{"compound": "BiGaSn2", "space_group": "I-42d", "method": "DFT-PBEsol", "unit cell volume (Z = 4) [Å³]": 533.2, "volume per atom [Å³]": 33.33}
{"compound": "Ga8In6Sn", "space_group": "R-3", "method": "DFT-r2SCAN", "unit cell volume (hexagonal axes, Z = 3) [Å³]": 1063, "volume per atom [Å³]": 23.63}
{"compound": "S2TaTl3", "space_group": "R3m", "method": "r2SCAN+rVV10", "volume of the conventional unit cell (hexagonal axes, Z = 3) [Å³]": 430.9, "volume per atom [Å³]": 23.94}
{"compound": "FO2V2", "space_group": "C2/m", "method": "r2SCAN+rVV10", "unit cell volume (Z = 2) [Å³]": 104.4}
{"compound": "MnPtTe", "space_group": "R3m", "method": "DFT-PBEsol", "unit cell volume (hexagonal axes) [Å³]": 182.0, "number of atoms in the cell": 9}
{"compound": "AsLa3S2", "space_group": "I4/mmm", "method": "DFT-r2SCAN", "unit cell volume (Z = 2) [Å³]": 323.8, "volume per atom [Å³]": 26.98}
{"compound": "CNH6F", "space_group": "R3m", "method": "DFT (LDA)", "cell volume V (hexagonal axes) [Å³]": 205.2, "number of atoms in the cell": 27, "volume per atom [Å³]": 7.601}
{"compound": "Al2As3Ga2N", "space_group": "Cm", "method": "PET-OMAD-S (machine-learned potential)", "conventional cell volume (16 atoms) [Å³]": 306.9}
{"compound": "AsCuNa2", "space_group": "Cmcm", "method": "r2SCAN+rVV10", "volume of the unit cell (16 atoms) [Å³]": 325.8}
{"compound": "Np3O14Rb2Te2", "space_group": "P-1", "method": "DFT-r2SCAN", "conventional cell volume (Z = 1) [Å³]": 375.3, "volume per atom [Å³]": 17.87}
{"compound": "RhPtCu3Al10", "space_group": "Pm", "method": "DFT-r2SCAN", "cell volume V (15 atoms) [Å³]": 246.8}
{"compound": "cubic CrF6KRb2", "method": "DFT (LDA)", "unit cell volume (Z = 4) [Å³]": 634.0}
{"compound": "PbS3V", "space_group": "Pm-3m", "method": "DFT-PBEsol", "volume of the conventional unit cell [Å³]": 97.24, "number of atoms in the cell": 5, "volume per atom [Å³]": 19.45}
{"compound": "YZr2N3", "space_group": "P-3m1", "method": "DFT-r2SCAN", "volume of the conventional unit cell [Å³]": 76.62, "number of atoms in the cell": 6, "volume per atom [Å³]": 12.77}
{"compound": "Cl6Rb2S", "space_group": "Fm-3m", "method": "DFT-PBEsol", "unit cell volume (Z = 4) [Å³]": 954.3}
{"compound": "Cu2HgPbS4", "space_group": "I-42m", "method": "DFT-r2SCAN", "cell volume V (16 atoms) [Å³]": 355.2}